Calculated properties

When HgZn2S3 (Cmc21, #36) is calculated with r2SCAN+rVV10, the magnetic moment per formula unit is 0.00 μB.
When Co2PtNi8 (C2/m, #12) is calculated with HISS (remark: doubtful: the cells may be in different spin or electronic states, so their differences needn't come from the stated change), the magnetic moment per formula unit is 11.42 μB.
We ran r²SCAN on Ca2Pd2Cu (Immm) and found that its magnetic moment per formula unit is 0.00 μB.
We ran r²SCAN on KGdS2 (R-3m, #166) and found that its magnetic moment per formula unit is 0.00 μB.
We ran HSE06 on CuMn15Se15At (Cm, #8) and found that its magnetic moment per formula unit is 0.00 μB.
We ran revPBE on FeAsO3 (R3m, #160) (remark: not the ground state) and found that its magnetic moment per formula unit is 4.89 μB.
When Ni9Al3C (P4/mmm) is calculated with GGA-PBE, the magnetic moment per formula unit is 0.00 μB.
When Cu6Ga2Al (P-62m, #189) is calculated with GGA-PBEsol, the magnetic moment per formula unit is 0.00 μB.
When CrIr5 (Cmmm, #65) is calculated with mBEEF, the magnetic moment per formula unit is 1.18 μB.
When CrPtSe2 (P-3m1) is calculated with GGA-PBE (remark: another spin order may be lower), the magnetic moment per formula unit is 2.98 μB.
When MoSI (F-43m, #216) is calculated with r²SCAN, the magnetic moment per formula unit is 0.00 μB.
We ran BEEF-vdW on NbCrPt6 (P4/mmm, #123) and found that its magnetic moment per formula unit is 3.50 μB.
When CsScO2 (P63mc, #186) is calculated with GGA-PBE, the magnetic moment per formula unit is 0.00 μB.
We ran HSE06 on Bi2HfO4F2 (I4/mmm, #139) and found that its magnetic moment per formula unit is 0.00 μB.
We ran HSE06 on ScInN2 (Pmc21, #26) and found that its magnetic moment per formula unit is 0.00 μB.
We ran GGA-PBE on Y3Os8B6 (Fmmm, #69) and found that its magnetic moment per formula unit is 0.00 μB.
When HfTaC2 (R-3m, #166) is calculated with GGA-PBEsol, the magnetic moment per formula unit is 0.00 μB.
We ran r²SCAN on Ge3O3N2 (Cmc21, #36) and found that its magnetic moment per formula unit is 0.00 μB.
When MnFePt6Ni (Fmm2, #42) is calculated with r²SCAN (remark: another spin order may be lower), the magnetic moment per formula unit is 9.97 μB.
When Cu2Co2PtNi (P4/mmm) is calculated with GGA-PBEsol (remark: another spin order may be lower), the magnetic moment per formula unit is 4.05 μB.
When W3Re2C2N (P-6m2, #187) is calculated with GGA-PBEsol, the magnetic moment per formula unit is 0.00 μB.
When SrRhCd (Pnma, #62) is calculated with r²SCAN, the magnetic moment per formula unit is 0.00 μB.
When CaGe4O9 (C2, #5) is calculated with r²SCAN, the magnetic moment per formula unit is 0.00 μB.
When lanthanum aluminum oxide (Imma, #74) is calculated with r²SCAN, the magnetic moment per formula unit is 0.00 μB.
When MnNi5Al (P4/mmm) is calculated with HSE06 (remark: not the ground state; doubtful: it relaxed to a cell whose proportions differ from the given one's by over 8%), the magnetic moment per formula unit is 1.70 μB.
We ran BLYP on orthorhombic chromium monoboride and found that its magnetic moment per formula unit is 0.00 μB.
When Mn3B2 (P4/mbm) is calculated with r²SCAN, the magnetic moment per formula unit is 5.36 μB.
When CuMn2Co3O8 (R-3m) is calculated with PBE+U, the magnetic moment per formula unit is 0.00 μB.
We ran r²SCAN on Ta7Cr6 (R-3m, #166) and found that its magnetic moment per formula unit is 0.24 μB.
When Ba3Mn2Ta2O12 (Pn-3m, #224) is calculated with r2SCAN+U, the magnetic moment per formula unit is 0.00 μB.
We ran vdW-DF-cx on CuAlCr4S8 (F-43m, #216) (remark: other calculations of this phase find no net moment) and found that its magnetic moment per formula unit is 11.96 μB.
We ran r²SCAN on NaEuCr2O8 (I-4, #82) and found that its magnetic moment per formula unit is 6.0 μB.